First-principles data

Within optB86b-vdW, Nb4VN5 (I4/mmm) (remark: another spin order may be lower) is found to have a net moment per formula unit of 1.03 μB.

MgZn2-type GdRu2 was studied in PBE+D3, where its net moment per formula unit equals 6.8 μB.

FeBr4 (Cmmm) was studied in r2SCAN+rVV10 (remark: doubtful: it relaxed to a cell whose proportions differ from the given one's by over 8%), where its net moment per formula unit equals 0.00 μB.

Fe3Pt12Al (P4/mmm) was studied in HSE06 hybrid DFT (remark: not the ground state), where its net moment per formula unit equals 16.55 μB.

Within r2SCAN meta-GGA, Fe2N (Pnnm) is found to have a net moment per formula unit of 0.00 μB.

Within DFT (PBE), V3Ru2Rh3 (Pbam) is found to have a net moment per formula unit of 0.00 μB.

Ti3NbN4 (R3m) was studied in r2SCAN meta-GGA, where its net moment per formula unit equals 0.00 μB.

ScRu3Al2 (P-3m1) was studied in DFT (PBEsol), where its net moment per formula unit equals 0.00 μB.